Computed values

r2SCAN+rVV10 gives YPt₂Sn [#194] a unit cell volume (Z = 2) of 159.4 Å³.
DFT-PBEsol predicts that rock-salt vanadium carbide [#225] has a cell volume of 70.40 Å³ and a number of formula units Z of 4.
DFT (LDA) predicts that GePb3C4 [Pmm2] has a unit-cell volume (8 atoms) of 126.5 Å³.
DFT-r2SCAN gives ZrSiO₄ (zirconium silicate) [#3] a volume of the conventional unit cell (Z = 3) of 338.8 Å³.
r2SCAN+rVV10 gives AgAlTeS [#9] a unit-cell volume of 403.5 Å³ and a number of atoms in the cell of 16.
DFT-r2SCAN predicts that Y₄RuCu₃ [#123] has a unit cell volume (8 atoms) of 163.8 Å³.
BEEF-vdW predicts that WVS₄ [#51] has a cell volume of 228.9 Å³, a number of atoms in the cell of 12 and a volume per atom of 19.07 Å³.
DFT-r2SCAN predicts that InAl₃P₃Sb [#156] has a volume of the conventional unit cell of 191.0 Å³, a number of formula units Z of 1 and a volume per atom of 23.88 Å³.
DFT-r2SCAN gives Li3Al2Nb3O12 [R3] a conventional cell volume (hexagonal axes) of 1192 Å³ and a number of formula units Z of 6.
DFT-PBE predicts that cubic perovskite magnesium metastannate has a volume of the unit cell of 65.31 Å³, a number of atoms in the cell of 5 and a volume per atom of 13.06 Å³.
DFT-PBE predicts that BaSr₂Au₂As₂ [#71] has a volume of the conventional unit cell of 402.6 Å³ and a number of formula units Z of 2.
DFT-r2SCAN predicts that MgAu₁₄Ge [#38] has a conventional cell volume (Z = 2) of 561.0 Å³ and a volume per atom of 17.53 Å³.
r2SCAN+rVV10 gives VS₂ (vanadium disulfide) [#166] a conventional cell volume (hexagonal axes) of 321.1 Å³ and a number of formula units Z of 6.
HSE12s gives SrCa₃Rh₂Ag₂N₂ [#69] a cell volume V (40 atoms) of 805.7 Å³.
DFT-PBEsol predicts that ScSn4 [Cmcm] has a unit cell volume of 495.6 Å³, a number of atoms in the cell of 20 and a volume per atom of 24.78 Å³.
MS2 gives Ni₂Mo₃O₈ [#186] a unit cell volume of 280.8 Å³ and a number of formula units Z of 2.
DFT-PBEsol gives Zn₅SeTe₄ [#8] a unit cell volume of 531.7 Å³ and a number of formula units Z of 2.
r2SCAN+rVV10 predicts that PtTe2 [R-3m] has a volume of the unit cell (hexagonal axes, 9 atoms) of 244.9 Å³ and a volume per atom of 27.21 Å³.
rigid-ion Morse (force field) gives BaSrTi2O6 [Pmm2] (remark: doubtful) a unit cell volume of 124.5 Å³, a number of atoms in the cell of 10 and a volume per atom of 12.45 Å³.
SevenNet-0 (machine-learned potential) predicts that TlAu₂Sb [#6] has a unit cell volume of 96.03 Å³ and a number of formula units Z of 1.
DFT-HSE06 gives Hf2Al [Cmcm] a conventional cell volume of 242.0 Å³, a number of formula units Z of 4 and a volume per atom of 20.17 Å³.
SevenNet-l3i5 (machine-learned potential) gives Pt₃NiGe₂Si₂ [#6] a unit-cell volume of 122.0 Å³ and a number of atoms in the cell of 8.
DFT-PBEsol gives antiperovskite Ba₃SnO [#221] a volume of the conventional unit cell of 158.8 Å³, a number of atoms in the cell of 5 and a volume per atom of 31.76 Å³.
DFT-PBE gives GaAl₃B₂As₆ [#8] a unit-cell volume (24 atoms) of 482.5 Å³.
DFT-r2SCAN gives Ni₅Sn₃ [#65] a cell volume V of 225.1 Å³ and a number of formula units Z of 2.
DFT-r2SCAN gives Ag₃Mo₃O₉(AsO₄) [#2] a conventional cell volume (Z = 2) of 538.0 Å³.
DFT-PBE gives V₆Pt₇Ga₈Al₈ [#225] a volume of the conventional unit cell of 1811 Å³ and a number of formula units Z of 4.
DFT-HSE06 predicts that Ga5Se6 [P-3] has a conventional cell volume (Z = 2) of 587.8 Å³.
RPBE gives YPb₃ [#221] a conventional cell volume of 121.5 Å³, a number of formula units Z of 1 and a volume per atom of 30.37 Å³.
DFT-r2SCAN predicts that InZr₄S₈ [#216] has a unit cell volume of 1204 Å³ and a number of formula units Z of 4.
PET-OMAD-S (machine-learned potential) gives BaScAgTe₃ [#63] a unit cell volume of 707.3 Å³ and a number of atoms in the cell of 24.
PET-OMat-S (machine-learned potential) predicts that Ti₈Si₅C [#82] has a unit cell volume of 415.1 Å³ and a number of atoms in the cell of 28.